Cu2MgY2 (space group #127) by r2SCAN -> resistivity at 300 K (a) 45 μΩ cm, resistivity at 300 K (c) 47 μΩ cm